We ran DFT (r2SCAN) on Rh3Pr2Ge (R-3m, No. 166) and found that its modulus of elasticity in shear is 42.8 GPa, its elastic modulus (E) is 116 GPa, its transverse contraction ratio is 0.36, its calculated density is 9.78 g/cm³, its bulk modulus is 135 GPa and its Ranganathan–Ostoja-Starzewski anisotropy index is 2.1.

We ran DFT (r2SCAN) on NiRhZnAl (F-43m) and found that its modulus of elasticity in shear is 43.2 GPa, its elastic modulus (E) is 120 GPa, its transverse contraction ratio is 0.39, its calculated density is 8.42 g/cm³, its bulk modulus is 189 GPa and its Ranganathan–Ostoja-Starzewski anisotropy index is 17.

We ran DFT (r2SCAN) on Sc2La2CSb2 (I4/mmm, No. 139) and found that its modulus of elasticity in shear is 44.8 GPa, its elastic modulus (E) is 112 GPa, its transverse contraction ratio is 0.25, its calculated density is 5.93 g/cm³, its bulk modulus is 74.0 GPa and its Ranganathan–Ostoja-Starzewski anisotropy index is 1.0.

We ran DFT (r2SCAN) on K2SrBe2F8 (R-3m) and found that its modulus of elasticity in shear is 22.4 GPa, its elastic modulus (E) is 58.4 GPa, its transverse contraction ratio is 0.30, its calculated density is 3.28 g/cm³, its bulk modulus is 49.5 GPa and its Ranganathan–Ostoja-Starzewski anisotropy index is 0.35.